First-principles data

Calculations on Ga<sub>7</sub>N<sub>6</sub>Sb in No. 160 with DFT (r2SCAN) yield a unit cell volume (hexagonal axes) of 578.9 Å³ and a number of formula units Z of 3.
Calculations on As<sub>4</sub>La<sub>2</sub>Ni<sub>3</sub>Ru in No. 115 with DFT (r2SCAN) yield a unit cell volume of 173.7 Å³ and a number of atoms in the cell of 10.
With DFT (LDA), we obtain for Ba<sub>2</sub>BiCu<sub>2</sub>Sb in No. 115 a conventional cell volume (Z = 2) of 330.7 Å³.
With BLYP, we obtain for LiGaC in F-43m a unit cell volume of 129.2 Å³ and a number of atoms in the cell of 12.
With r2SCAN+U, we obtain for MnNbO3 in P-1 a cell volume V of 117.6 Å³, a number of atoms in the cell of 10 and a volume per atom of 11.76 Å³.
With DFT (PBEsol), we obtain for Bi<sub>4</sub>La<sub>5</sub>Sb in No. 71 a unit-cell volume of 697.2 Å³ and a number of formula units Z of 2.
Calculations on Mn3Pt in P-4m2 with DFT (r2SCAN) yield a conventional cell volume of 58.28 Å³ and a number of formula units Z of 1.
With PET-OMat-S (machine-learned potential), we obtain for GaRu<sub>4</sub>Ti<sub>5</sub> in No. 123 a cell volume V of 148.5 Å³, a number of atoms in the cell of 10 and a volume per atom of 14.85 Å³.
Calculations on CuRh<sub>2</sub>Ta in No. 225 with DFT (r2SCAN) yield a volume of the unit cell of 226.4 Å³, a number of formula units Z of 4 and a volume per atom of 14.15 Å³.
Calculations on BeCd<sub>4</sub>Te<sub>6</sub>Zn in No. 8 with DFT (r2SCAN) yield a unit-cell volume of 758.5 Å³ and a number of formula units Z of 2.
With DFT (PBE), we obtain for Ge<sub>2</sub>SnTe<sub>3</sub> in No. 156 a volume of the conventional unit cell of 178.5 Å³ and a number of formula units Z of 1.
Calculations on Mg2V2O7 in P-1 with DFT (r2SCAN) yield a unit cell volume of 265.3 Å³, a number of atoms in the cell of 22 and a volume per atom of 12.06 Å³.
Calculations on In3BAl2Sb6 in Pmm2 with HISS yield a volume of the conventional unit cell of 352.5 Å³ and a number of formula units Z of 1.
Calculations on UFeSn in P-62m with TM (remark: doubtful) yield a conventional cell volume of 167.7 Å³ and a number of formula units Z of 3.
Calculations on Fr3IO5 in Cmcm with DFT (r2SCAN) yield a volume of the conventional unit cell of 844.2 Å³ and a number of formula units Z of 4.
Calculations on NiZr<sub>2</sub> in No. 140 with DFT (r2SCAN) yield a cell volume (Z = 4) of 219.6 Å³.
Calculations on alpha-cobalt in No. 194 with PET-OMat-S (machine-learned potential) yield a conventional cell volume of 21.58 Å³ and a number of atoms in the cell of 2.
Calculations on Cd<sub>3</sub>SeTe<sub>2</sub> in No. 8 with DFT (PBEsol) yield a cell volume V of 769.9 Å³, a number of atoms in the cell of 24 and a volume per atom of 32.08 Å³.
With DFT (r2SCAN), we obtain for EuMnNH2 in P4/mmm a unit-cell volume (5 atoms) of 51.05 Å³ and a volume per atom of 10.21 Å³.
Calculations on RuAl in P4/mmm with PET-OMAD-S (machine-learned potential) yield a unit-cell volume (2 atoms) of 26.31 Å³.
With DFT (PBEsol), we obtain for Sr2HfNbO6 in No. 123 a unit-cell volume (10 atoms) of 134.3 Å³.
With DFT (PBE), we obtain for Ga2AlNAs2 in P3m1 a unit-cell volume of 114.0 Å³ and a number of atoms in the cell of 6.
Calculations on Cl<sub>6</sub>FeSrTl<sub>2</sub> in No. 14 with r2SCAN+U+rVV10 yield a volume of the conventional unit cell (Z = 2) of 550.2 Å³.
With DFT (PBEsol), we obtain for Cl<sub>6</sub>CsRbZr in No. 216 a unit cell volume of 1076 Å³ and a number of atoms in the cell of 36.
Calculations on Si<sub>2</sub>TmV in No. 141 with DFT (PBE) yield a volume of the unit cell (Z = 8) of 546.9 Å³.
With DFT (PBE), we obtain for Br<sub>3</sub>La<sub>2</sub>N in No. 72 a volume of the unit cell (24 atoms) of 674.4 Å³ and a volume per atom of 28.10 Å³.
Calculations on AlBaGaSe<sub>4</sub> in No. 125 with r2SCAN+rVV10 yield a volume of the conventional unit cell (Z = 2) of 400.1 Å³.
Calculations on CaMn<sub>2</sub>O<sub>5</sub> in No. 59 with DFT (r2SCAN) yield a cell volume of 165.0 Å³, a number of formula units Z of 2 and a volume per atom of 10.31 Å³.
With HISS+SOC, we obtain for Mg<sub>3</sub>Te<sub>4</sub>Zn in No. 166 a conventional cell volume (hexagonal axes) of 611.4 Å³, a number of formula units Z of 3 and a volume per atom of 25.47 Å³.
Calculations on As<sub>2</sub>BaMoO<sub>8</sub> in No. 12 with PW91 yield a cell volume (Z = 2) of 374.8 Å³.
With DFT (PBE), we obtain for CoGe<sub>2</sub>Pr<sub>3</sub> in No. 62 a conventional cell volume (24 atoms) of 598.8 Å³.
With DFT (PBE), we obtain for Ti3P2Te3 in P-62m a unit-cell volume (Z = 1) of 161.1 Å³.